Calculated properties

With r2SCAN, we obtain for L12 Ni3Co [Pm-3m] (+0.8% biaxial strain in the (001) plane) a longest Co–X distance (X = first-shell neighbor) of 2.486 Å.